DFT results

crystal	symmetry	system	method	average volume per atom [A^3/atom]
Pd3Zn	I4/mmm	-	r2SCAN	14.5
cubic MnRhPt6	Fm-3m	-	r2SCAN	14.9
Ba2Bi2O5	P4/mmm	-	TM	18.0
tetragonal Ti3Ru2	P4/mmm	-	r2SCAN	14.9
orthorhombic Rb2PdSe2	Immm	-	PBEsol	28.6
rhombohedral ZrSHCl	R3m	-	r2SCAN+D3(BJ)	16.9
monoclinic Pt2Te2SeS	Pm	-	PET-OMat-S (machine-learned potential)	22.9
monoclinic Ga4TeSeS2	Cm	-	PET-OMat-S+D3(BJ) (machine-learned potential)	24.7
AuCuCoSn	P3m1	-	r2SCAN	16.9
monoclinic NaLiMgZrSe4	P2/m	-	CHGNet 0.3.0 (machine-learned potential)	22.6
hexagonal Fe6Si2B	P-62m	-	r2SCAN	10.7
tetragonal SrZr4Tc3Bi	P4/nmm	-	r2SCAN	22.6
tetragonal Pd8In2S	P4/mmm	-	r2SCAN	15.8
C11H14N2O7S	P21	-	r2SCAN+rVV10	8.9
TiRh5	Cmmm	at 15 GPa	PET-MAD-S 1.6 (machine-learned potential)	13.1
orthorhombic KCd2InSe2S2	Fmm2	-	PET-OMat-S+D3(BJ) (machine-learned potential)	28.2